DFT results

At the r2SCAN+rVV10 level, BaGdCuTeSe2 in Cmcm shows an electron density of states mass of 0.78 m_e, an effective density of conduction states at 300 K of 1.7e+19 per cm³, a distance to the next conduction band of its spin of 0.33 eV, a hole mass of 0.58 m_e, a hole density of states mass of 0.80 m_e and an effective density of valence states at 300 K of 1.8e+19 per cm³. According to r2SCAN+U, Ca2CrZrO6 in P2_1/c has an electron density of states mass of 5.7 m_e, an effective density of conduction states at 300 K of 3.4e+20 per cm³, a distance to the next conduction band of its spin of 0.00 eV, a distance to the conduction bottom of the other spin of 1.38 eV, a hole mass of 5.3 m_e and a hole density of states mass of 8.1 m_e. At the DFT-r2SCAN level, K3LaNd2O6 in C2/m shows an electron density of states mass of 1.5 m_e, an effective density of conduction states at 300 K of 4.5e+19 per cm³, a distance to the next conduction band of 0.36 eV, a hole mass of 3.3 m_e, a hole density of states mass of 4.7 m_e and an effective density of valence states at 300 K of 2.6e+20 per cm³. At the r2SCAN+rVV10 level, double perovskite Cs2NaScCl6 shows an electron density of states mass of 14 m_e, an effective density of conduction states at 300 K of 1.3e+21 per cm³, a distance to the next conduction band of 0.00 eV, a hole mass of 2.3 m_e, a hole density of states mass of 8.6 m_e and an effective density of valence states at 300 K of 6.3e+20 per cm³. According to r2SCAN+rVV10, Sn2SBrCl in P2/c has an electron density of states mass of 0.36 m_e, an effective density of conduction states at 300 K of 5.4e+18 per cm³, a distance to the next conduction band of 0.69 eV, a hole mass of 0.31 m_e, a hole density of states mass of 0.39 m_e and an effective density of valence states at 300 K of 6e+18 per cm³. According to r2SCAN+U, Li2FeO2 in C2/m has an electron density of states mass of 0.74 m_e, an effective density of conduction states at 300 K of 1.6e+19 per cm³, a distance to the next conduction band of its spin of 0.51 eV, a hole mass of 8.8 m_e, a hole density of states mass of 21 m_e and an effective density of valence states at 300 K of 2.5e+21 per cm³. At the DFT-r2SCAN level, RbLi2F3 in I4/mmm shows an electron density of states mass of 0.58 m_e, an effective density of conduction states at 300 K of 1.1e+19 per cm³, a distance to the next conduction band of 1.60 eV, a hole mass of 2.5 m_e, a hole density of states mass of 14 m_e and an effective density of valence states at 300 K of 1.3e+21 per cm³. At the DFT-r2SCAN level, NaFeN in P2_1/c shows an electron density of states mass of 1.5 m_e, an effective density of conduction states at 300 K of 4.8e+19 per cm³, a distance to the next conduction band of its spin of 0.49 eV, a hole mass of 2.0 m_e, a hole density of states mass of 3.5 m_e and an effective density of valence states at 300 K of 1.7e+20 per cm³. According to DFT-r2SCAN, NaInSi2O6 clinopyroxene has an electron density of states mass of 0.44 m_e, an effective density of conduction states at 300 K of 7.3e+18 per cm³, a distance to the next conduction band of 2.69 eV, a hole mass of 3.5 m_e, a hole density of states mass of 5.2 m_e and an effective density of valence states at 300 K of 2.9e+20 per cm³. According to r2SCAN+rVV10, Ca3BiP in R-3c has an electron density of states mass of 0.15 m_e, an effective density of conduction states at 300 K of 1.5e+18 per cm³, a distance to the next conduction band of 0.07 eV, a hole mass of 0.28 m_e, a hole density of states mass of 0.35 m_e and an effective density of valence states at 300 K of 5.2e+18 per cm³. At the r2SCAN+rVV10 level, ordered In0.2Ga0.8Sb in R3m shows an electron density of states mass of 0.020 m_e, an effective density of conduction states at 300 K of 7.3e+16 per cm³, a distance to the next conduction band of 0.14 eV, a hole mass of 0.36 m_e, a hole density of states mass of 0.81 m_e and an effective density of valence states at 300 K of 1.8e+19 per cm³. At the DFT-r2SCAN level, BaHfS3 in Pnma shows an electron density of states mass of 0.50 m_e, an effective density of conduction states at 300 K of 8.8e+18 per cm³, a distance to the next conduction band of 0.03 eV, a hole mass of 1.7 m_e, a hole density of states mass of 3.0 m_e and an effective density of valence states at 300 K of 1.3e+20 per cm³.